First-principles data

DFT-r2SCAN gives Cu₄GeSiTi₃ in P-6, No. 174 a unit cell volume of 124.0 Å³ and a number of atoms in the cell of 9. MACE-MPA-0 (machine-learned potential) predicts that NiRh₂Se₆ in P-1, No. 2 has a volume of the conventional unit cell (Z = 1) of 174.8 Å³ and a volume per atom of 19.43 Å³. DFT-PBE predicts that pyrite-type As₂Pt has a unit cell volume of 222.7 Å³ and a number of atoms in the cell of 12. Stillinger-Weber (force field) gives SSeZn₂ in P6₃mc, No. 186 a cell volume of 171.4 Å³ and a number of formula units Z of 2. DFT-PBEsol gives Al₄AsIn₂Sb₅ in P3m1, No. 156 a conventional cell volume (Z = 1) of 357.6 Å³. DFT-r2SCAN gives CuGe₃Ho₂ in P3m1, No. 156 a cell volume V of 118.4 Å³, a number of atoms in the cell of 6 and a volume per atom of 19.73 Å³. rev-vdW-DF2 gives Pt₂Se₃Te₃Ti in P31m, No. 157 a unit cell volume of 215.8 Å³ and a number of formula units Z of 1. DFT-PBEsol gives BC₂Y₂ in I4/mmm, No. 139 a unit cell volume (10 atoms) of 140.4 Å³. DFT-PBE gives AlAs₄Ga₃ in R3m, No. 160 a conventional cell volume (hexagonal axes) of 579.5 Å³ and a number of formula units Z of 3. DFT-HSE06 predicts that Pt₃Ru in I4/mmm, No. 139 has a unit cell volume of 117.0 Å³, a number of atoms in the cell of 8 and a volume per atom of 14.63 Å³. MS2 gives Cu₃NbSeTe₃ in R3m, No. 160 a volume of the conventional unit cell (hexagonal axes) of 586.9 Å³ and a number of atoms in the cell of 24. DFT-PBE predicts that BaCs₂I₆V in P2₁/c, No. 14 has a cell volume V (20 atoms) of 943.6 Å³. DFT-PBEsol gives AgAsCa in P6₃mc, No. 186 a cell volume V (6 atoms) of 127.6 Å³. DFT (LDA) gives AlCuTi in P3m1, No. 156 a unit cell volume of 41.70 Å³ and a number of formula units Z of 1. DFT-r2SCAN gives YZn₃Zr₂ in P4/mmm, No. 123 a unit cell volume of 117.6 Å³ and a number of formula units Z of 1. DFT-r2SCAN predicts that NiRh₄Sb₃Sr₂ in P-4m2, No. 115 has a unit cell volume of 207.9 Å³ and a number of atoms in the cell of 10.